amorphous SiO₂/HfO₂ with a mixed-oxide dipole layer (75% W, 25% Cs) / r²SCAN (remark: a learned potential made the glass) / gate threshold voltage shift -0.768 V / additional thickness 4.31 angstrom / energy difference ΔE per cation relative to the parent oxide crystal -0.684 eV
a-SiO₂/largely crystalline HfO₂ stack with a dipole layer of 50% Ga/50% Gd oxide / r²SCAN (remark: a learned potential made the glass) / gate threshold voltage shift -0.247 V / additional thickness 2.367 angstrom / energy difference ΔE per cation relative to the parent oxide crystal 0.031 eV
a-SiO₂/largely crystalline HfO₂ stack with a dipole layer of 50% Dy/50% Ta oxide / r²SCAN (remark: a learned potential made the glass) / gate threshold voltage shift -0.116 V / additional thickness 2.893 angstrom / energy difference ΔE per cation relative to the parent oxide crystal -0.010 eV
a-SiO₂/largely crystalline HfO₂ stack with a dipole layer of 50% Nb/50% Sn oxide / r²SCAN (remark: a learned potential made the glass) / gate threshold voltage shift -0.095 V / additional thickness 3.035 angstrom / energy difference ΔE per cation relative to the parent oxide crystal 0.418 eV